DFT results

compound & symmetry & functional & atomic volume [Å³/atom] \\
\hline
La$_3$Ni$_2$Sn$_3$ & Cmcm & r2SCAN meta-GGA & 25.2 \\
Y$_6$PdAg$_5$ & Cmmm & r2SCAN meta-GGA & 23.4 \\